Calculated properties

Task: estimate the DFT (r2SCAN) result for Ca5 Mg1 [P4/mmm].
Answer: plasma energy 3.95 eV, square root of the mean-square Fermi velocity 4.70 ×10⁵ m/s, ρλ 16.7 ×10⁻¹⁶ Ω m², minimum plasma frequency 3.88 eV, max. plasma freq. 3.99 eV and ρ0λ along the best axis 16.6 ×10⁻¹⁶ Ω m²

Task: estimate the DFT (r2SCAN) result for TaNi15Zn4 [P4/mmm].
Answer: plasma energy 3.30 eV, square root of the mean-square Fermi velocity 2.94 ×10⁵ m/s, ρλ 15.7 ×10⁻¹⁶ Ω m², minimum plasma frequency 2.24 eV, max. plasma freq. 3.71 eV and ρ0λ along the best axis 12.3 ×10⁻¹⁶ Ω m²

Task: estimate the DFT (r2SCAN) result for Au1 Pd8 Se2 [Cm].
Answer: plasma energy 2.92 eV, square root of the mean-square Fermi velocity 2.92 ×10⁵ m/s, ρλ 17.9 ×10⁻¹⁶ Ω m², minimum plasma frequency 2.76 eV, max. plasma freq. 3.18 eV and ρ0λ along the best axis 15.4 ×10⁻¹⁶ Ω m²

Task: estimate the DFT (r2SCAN) result for Ca2 Cu3 Ge4 Zn1 [P-4m2].
Answer: plasma energy 5.21 eV, square root of the mean-square Fermi velocity 7.63 ×10⁵ m/s, ρλ 14.3 ×10⁻¹⁶ Ω m², minimum plasma frequency 3.94 eV, max. plasma freq. 5.74 eV and ρ0λ along the best axis 11.9 ×10⁻¹⁶ Ω m²

Task: estimate the DFT (r2SCAN) result for Cu1 La1 Zn2 [Cmcm].
Answer: plasma energy 3.49 eV, square root of the mean-square Fermi velocity 4.68 ×10⁵ m/s, ρλ 20.2 ×10⁻¹⁶ Ω m², minimum plasma frequency 3.26 eV, max. plasma freq. 3.89 eV and ρ0λ along the best axis 17.8 ×10⁻¹⁶ Ω m²

Q: What does DFT (r2SCAN) give for LaFe4Al [Cmmm]?
A: The plasma energy is 2.23 eV, the square root of the mean-square Fermi velocity is 2.25 ×10⁵ m/s, the ρλ is 24.0 ×10⁻¹⁶ Ω m², the minimum plasma frequency is 1.10 eV, the max. plasma freq. is 3.13 eV and the ρ0λ along the best axis is 12.4 ×10⁻¹⁶ Ω m².

Task: estimate the DFT (r2SCAN) result for Al3 Co2 Pt1 Zr3 [P-62m].
Answer: plasma energy 2.70 eV, square root of the mean-square Fermi velocity 3.12 ×10⁵ m/s, ρλ 21.8 ×10⁻¹⁶ Ω m², minimum plasma frequency 1.80 eV, max. plasma freq. 3.93 eV and ρ0λ along the best axis 11.0 ×10⁻¹⁶ Ω m²

Q: What does DFT (r2SCAN) give for Ru5 Sc2 Si2 W1 [P4/mbm]?
A: The plasma energy is 0.90 eV, the square root of the mean-square Fermi velocity is 2.40 ×10⁵ m/s, the ρλ is 178 ×10⁻¹⁶ Ω m², the minimum plasma frequency is 0.84 eV, the max. plasma freq. is 0.93 eV and the ρ0λ along the best axis is 147 ×10⁻¹⁶ Ω m².

Task: estimate the DFT (r2SCAN) result for Mo4 Nb3 Ta2 [P-3m1].
Answer: plasma energy 6.31 eV, square root of the mean-square Fermi velocity 6.26 ×10⁵ m/s, ρλ 8.36 ×10⁻¹⁶ Ω m², minimum plasma frequency 5.97 eV, max. plasma freq. 6.47 eV and ρ0λ along the best axis 7.94 ×10⁻¹⁶ Ω m²

Task: estimate the DFT (r2SCAN) result for Ni1 P1 S1 [P21/c].
Answer: plasma energy 2.96 eV, square root of the mean-square Fermi velocity 3.43 ×10⁵ m/s, ρλ 23.3 ×10⁻¹⁶ Ω m², minimum plasma frequency 2.68 eV, max. plasma freq. 3.40 eV and ρ0λ along the best axis 18.7 ×10⁻¹⁶ Ω m²

Q: What does DFT (r2SCAN) give for SrPdCu [Imma]?
A: The plasma energy is 3.73 eV, the square root of the mean-square Fermi velocity is 6.45 ×10⁵ m/s, the ρλ is 24.3 ×10⁻¹⁶ Ω m², the minimum plasma frequency is 3.62 eV, the max. plasma freq. is 3.89 eV and the ρ0λ along the best axis is 23.0 ×10⁻¹⁶ Ω m².

Q: What does DFT (r2SCAN) give for Ba1 Ca1 Zn17 [R3m]?
A: The plasma energy is 4.02 eV, the square root of the mean-square Fermi velocity is 5.50 ×10⁵ m/s, the ρλ is 18.3 ×10⁻¹⁶ Ω m², the minimum plasma frequency is 4.01 eV, the max. plasma freq. is 4.03 eV and the ρ0λ along the best axis is 18.2 ×10⁻¹⁶ Ω m².

Task: estimate the DFT (r2SCAN) result for Au5 Pd1 Zn4 [P4/mmm].
Answer: plasma energy 7.89 eV, square root of the mean-square Fermi velocity 11.6 ×10⁵ m/s, ρλ 9.56 ×10⁻¹⁶ Ω m², minimum plasma frequency 7.43 eV, max. plasma freq. 8.10 eV and ρ0λ along the best axis 8.87 ×10⁻¹⁶ Ω m²

Task: estimate the DFT (r2SCAN) result for P2 Pt7 Sc1 [I4/mmm].
Answer: plasma energy 4.41 eV, square root of the mean-square Fermi velocity 6.95 ×10⁵ m/s, ρλ 19.0 ×10⁻¹⁶ Ω m², minimum plasma frequency 4.27 eV, max. plasma freq. 4.67 eV and ρ0λ along the best axis 17.2 ×10⁻¹⁶ Ω m²

Task: estimate the r²SCAN+rVV10 result for As1 Se1 Sn2 [I41/amd].
Answer: plasma energy 5.63 eV, square root of the mean-square Fermi velocity 9.55 ×10⁵ m/s, ρλ 15.4 ×10⁻¹⁶ Ω m², minimum plasma frequency 3.48 eV, max. plasma freq. 6.45 eV and ρ0λ along the best axis 11.9 ×10⁻¹⁶ Ω m²

Q: What does DFT (r2SCAN) give for ScAu4Zn3 [P4/mmm]?
A: The plasma energy is 6.72 eV, the square root of the mean-square Fermi velocity is 9.33 ×10⁵ m/s, the ρλ is 10.4 ×10⁻¹⁶ Ω m², the minimum plasma frequency is 6.58 eV, the max. plasma freq. is 7.00 eV and the ρ0λ along the best axis is 9.44 ×10⁻¹⁶ Ω m².